Calculated properties

formula & space group & system & functional & E_ads of OH (RPBE) [eV] \\
\hline
(010)-oriented monoclinic NbCuTe₂ surface & #11 & slab: large & RPBE & -0.745 \\